| crystal | space group | theory | remark | energy relative to the Pm-3 order [meV/atom] |
|---|---|---|---|---|
| V<sub>6</sub>AlSn | P-3, #147 | DFT-HSE06 | doubtful: it includes the strain energy of another functional's geometry | -35.35 |